First-principles data

CaK3Rb3Br8 (R-3m, rhombohedral); r²SCAN+rVV10; density of states effective mass for electrons 0.41 mₑ; effective density of states for electrons at T = 300 K 6.5e+18 cm⁻³; splitting between the lowest and second-lowest conduction bands 0.93 eV; hole effective mass mp* 6.4 mₑ; valence band DOS mass 8.1 mₑ; effective DOS Nv (T = 300 K) 5.8e+20 cm⁻³